Computed values

PBEsol gives Ta3Nb2Ag (P4/mmm) an average volume per atom of 17.5 Å3/atom.
r2SCAN predicts that Pt7MnSi2 (I4/mmm) has an average volume per atom of 15.3 Å3/atom.